Calculated properties

Calculations on La4Ta2O11 [P-1] with SevenNet-l3i5 (machine-learned potential) yield a conventional cell volume of 501.5 Å³ and a number of atoms in the cell of 34.
Calculations on AuCu3V4O12 [R-3, rhombohedral] with PBE+U yield a unit cell volume (hexagonal axes, 60 atoms) of 607.2 Å³.
Calculations on NaHgPbSb [F-43m, cubic] with LAK yield a cell volume of 498.0 Å³, a number of atoms in the cell of 16 and a volume per atom of 31.13 Å³.
Calculations on CaRhGeH [P4/nmm] with r2SCAN yield a unit cell volume of 129.2 Å³ and a number of formula units Z of 2.
Calculations on tetragonal MgMn2O4 with r²SCAN+U yield a unit cell volume (28 atoms) of 306.0 Å³.
With MACE-MPA-0 (machine-learned potential), we obtain for LaSb2 [P4/nmm] a volume of the unit cell (6 atoms) of 185.9 Å³.
Calculations on Ta4CrC4 [I4/m] with MACE-MPA-0 (machine-learned potential) yield a unit cell volume (18 atoms) of 209.9 Å³.
With SevenNet-l3i5 (machine-learned potential), we obtain for HfZrMoNb2N5 [Imm2] a unit cell volume (20 atoms) of 225.9 Å³.
Calculations on Ag4Sn [I4/m] with PBEsol yield a cell volume of 178.0 Å³, a number of formula units Z of 2 and a volume per atom of 17.80 Å³.
With PET-OMat-S (machine-learned potential), we obtain for CsCdF2I [Pmmm, orthorhombic] a unit cell volume (Z = 2) of 278.9 Å³ and a volume per atom of 27.89 Å³.
With PBEsol, we obtain for 51R-SiC a volume of the conventional unit cell (hexagonal axes, Z = 51) of 1054 Å³.
With PET-OMAD-S (machine-learned potential), we obtain for Cs2CuAlBr6 [P4/mmm, tetragonal] a cell volume of 287.9 Å³ and a number of formula units Z of 1.
Calculations on NiAu4Zn3 [P4/mmm, tetragonal] with PBEsol yield a unit cell volume (Z = 1) of 118.8 Å³.
Calculations on TiWO5 [Pmn21] with PET-MAD-S 1.6 (machine-learned potential) yield a unit cell volume (14 atoms) of 183.2 Å³.
With PBEsol, we obtain for Pt3Cd3Ge2 [Pmm2, orthorhombic] a cell volume (Z = 1) of 143.9 Å³.
With r2SCAN, we obtain for Y2Si [I4/mcm] a unit cell volume of 306.4 Å³ and a number of atoms in the cell of 12.